DFT results

Within HSE06 hybrid DFT, monoclinic bismuth tin oxide Bi<sub>2</sub>Sn<sub>2</sub>O<sub>7</sub> in C2/m is found to have a cell volume V of 380.2 Å³ and a number of formula units Z of 2.
Within r2SCAN meta-GGA, tetragonal Ba<sub>24</sub>Ge<sub>7</sub>O<sub>36</sub>(NO<sub>4</sub>) in I-4m2 is found to have a cell volume of 2472 Å³, a number of formula units Z of 2 and a volume per atom of 17.17 Å³.